First-principles data

When ammonium beryllium borate fluoride (R3, rhombohedral) is calculated with r2SCAN+rVV10, the bulk modulus K is 59 GPa.

When Bi1 Sb1 Sn2 (R$\bar{3}$m, rhombohedral) is calculated with r2SCAN+rVV10, the bulk modulus K is 58 GPa.

When Ga1 N2 Si1 Ti4 (P$\bar{6}$m2, hexagonal) is calculated with r²SCAN, the bulk modulus K is 181 GPa.

When vanadyl selenite (P2$_1$/c, monoclinic) is calculated with r²SCAN, the bulk modulus K is 60 GPa.

When K$_2$Co(HPO$_3$)$_2$·2H$_2$O (C2/m, monoclinic) is calculated with r2SCAN+U, the bulk modulus K is 33 GPa.

We ran r²SCAN on Al2 Cu1 Na1 Te4 (I$\bar{4}$, tetragonal) and found that its bulk modulus K is 41 GPa.

When Al2 Au2 Zr1 (P4/nmm, tetragonal) is calculated with r²SCAN, the bulk modulus K is 136 GPa.

When MoTaNb2W4 (C2/m) is calculated with PET-OMat-S (machine-learned potential), the bulk modulus K is 245 GPa.

We ran HSE on Mo1 Pt1 Zn1 (P4mm, tetragonal) and found that its bulk modulus K is 180 GPa.

When Mg2 O5 Te1 (Cmcm, orthorhombic) is calculated with r²SCAN, the bulk modulus K is 132 GPa.

When Fe7 N2 Ni1 (I4/mmm, tetragonal) is calculated with PET-OMat-S (machine-learned potential), the bulk modulus K is 152 GPa.

When Fe1 Rh1 V1 Zn1 (F$\bar{4}$3m, cubic) is calculated with r²SCAN, the bulk modulus K is 177 GPa.

We ran r²SCAN on Ho6Pd2In (Immm) and found that its bulk modulus K is 65 GPa.

We ran GGA-PBEsol on In1 N2 Sc1 (Pmmn, orthorhombic) and found that its bulk modulus K is 194 GPa.

When Mg2 O8 Pt3 (R$\bar{3}$m, rhombohedral) is calculated with r²SCAN, the bulk modulus K is 145 GPa.

We ran r²SCAN on NbCrB3 (Cmcm) and found that its bulk modulus K is 250 GPa.

When Cu2 In2 Mg1 S5 (Cm, monoclinic) is calculated with r2SCAN+rVV10, the bulk modulus K is 73 GPa.

When LaCoZn2 (Cmcm) is calculated with r²SCAN, the bulk modulus K is 74 GPa.

When In1 Sb1 Te2 (R$\bar{3}$m, rhombohedral) is calculated with r2SCAN+rVV10, the bulk modulus K is 40 GPa.

We ran r2SCAN+rVV10 on Ba1 Ca1 La2 Te4 (P2/m, monoclinic) and found that its bulk modulus K is 47 GPa.

We ran PET-OMAD-S (machine-learned potential) on Au4 Ca1 Hg2 (I4/mmm, tetragonal) and found that its bulk modulus K is 96 GPa.

When K13 S40 Sc24 (Cm, monoclinic) is calculated with r2SCAN+rVV10, the bulk modulus K is 62 GPa.

We ran r²SCAN on Cs4 K1 O7 Ti2 Tl1 (P2$_1$, monoclinic) and found that its bulk modulus K is 24 GPa.

We ran r²SCAN on Al3 As4 In1 (P$\bar{4}$3m, cubic) and found that its bulk modulus K is 71 GPa.

When magnesium metaborate (Pbcn, orthorhombic) is calculated with r2SCAN+rVV10, the bulk modulus K is 80 GPa.

When Al6 Mo1 Zr1 (P4/mmm, tetragonal) is calculated with r²SCAN, the bulk modulus K is 128 GPa.

When La3 Pb1 Ru1 (Pm$\bar{3}$m, cubic) (in the La$_3$RuSn lattice) is calculated with SOGGA, the bulk modulus K is 62 GPa.

We ran PET-MAD-S 1.6 (machine-learned potential) on Mg3 S2 Se3 Te1 Zn3 (Cm, monoclinic) and found that its bulk modulus K is 54 GPa.

We ran r²SCAN on CuZn2Al (Pmmn) and found that its bulk modulus K is 107 GPa.

We ran r²SCAN on WCo2Ir (Cmcm) and found that its bulk modulus K is 283 GPa.

When verneite (Na$_2$Ca$_3$Al$_2$F$_{14}$) is calculated with r²SCAN, the bulk modulus K is 62 GPa.

When Ge2 Mg1 Pr2 (P4/mbm, tetragonal) is calculated with r²SCAN, the bulk modulus K is 69 GPa.